With r²SCAN+rVV10, we obtain for Sm2SeS2 (space group Immm) an atomic volume of 29.3 Å³/atom.